Computed values

aluminium antimonide, at 1 GPa | PBE0 | computed minimum direct band gap 3.244 eV [experimental value: AlSb (F-43m) at ambient pressure: smallest direct gap 2.3 eV (300 K)]
O<sub>4</sub>OsZn (P2/c) | DFT-r2SCAN | theoretical density 8.140 g/cm³ | ⟨d<sub>NN</sub>⟩ 1.904 Å | a 4.553 Å | b-axis lattice constant 5.617 Å | lattice constant c 5.103 Å | lattice angle β of the conventional cell 92.37 °
Nb4CoP (P4/mcc) | DFT-r2SCAN | ΔE<sub>f</sub> -0.45 eV atom⁻¹
CMo<sub>2</sub>N<sub>2</sub>Zr (P3m1) | DFT-PBEsol | C<sub>33</sub> 428.0 GPa | C<sub>44</sub> 114.3 GPa | free-carrier plasma energy averaged over all directions 5.181 eV | intraband plasma energy for polarisation parallel to the basal plane 5.919 eV | ħω_p,c 3.233 eV | bulk resistivity × MFP, directional mean 9.094 10⁻¹⁶ Ω m²